Computed values

Ca4GdGe2Si in I4/mcm
functional: PBE+U
cell volume (32 atoms): 865.9 Å³